DFT results

When BaMoO4 (scheelite, I41/a) is measured, the optical gap is 4.5 eV (powder, ball-milled 5 h at 500 rpm, crystallite size 24 nm, UV-Vis absorption).
Q: What does HSE06 hybrid DFT give for BaMoO4 (I41/amd, tetragonal)?
A: The theoretical bandgap is 5.42 eV.